First-principles data

Formula	Space group	Case	experimental value	Functional	Surface electron affinity χ [eV]
potassium astatide	Fm3̄m, No. 225	(001)-oriented surface, 14.4 Å film	-	PBEsol	2.35
Hf₃ZrO₈	I4̄2m, No. 121	(001)-oriented surface, terminated by 2 O over HfZr, from the bulk band edges	-	r²SCAN	3.23
Ba₂Mn₂OSe₂F₂	I4/mmm, No. 139	(103)-oriented surface, terminated by Se over F, from the bulk band edges	-	HSE06	1.83
WMoF₆	R3̄, No. 148	(011̄2)-oriented surface, terminated by 2 F over 2 F and WMo, from the bulk band edges	-	HSE06	4.53
Ruddlesden-Popper SrLa2Al2O7	I4/mmm	(101) surface, ending in half a plane of Sr over O, from the bulk band edges	-	HSE06	0.12
Fe₂BP₃O₁₂	P6₃/m, No. 176	(0001)-oriented surface, terminated by Fe over 3 O, from the bulk band edges	-	HSE06	2.88
Sr2Ga2S5	Pbca	(001) surface, ending in Sr over S, from the bulk band edges	-	HSE06	1.37
K₂VO₂F₃	Pnma, No. 62	(001)-oriented surface, terminated by K over F, from the bulk band edges	-	HSE06	1.53
AuSb2F12	P-1	(100) surface, ending in F over 2 F, from the bulk band edges	-	r2SCAN+rVV10	7.82
Ba₂ZnF₆	I4/mmm, No. 139	(103)-oriented surface, terminated by half a layer of F over F and F, from the bulk band edges	-	HSE06	1.24
SnS2	R-3m	sheet, 1 layer	SnS2 (P-3m1): surface electron affinity 4.16 eV (single crystal, 300 K, slight surface contamination, possible band bending, XPS and IPES)	HSE06+D3	4.86
HfZrO4	P-4m2	(101) surface, ending in O over O and HfZr, from the bulk band edges	-	HSE06	2.25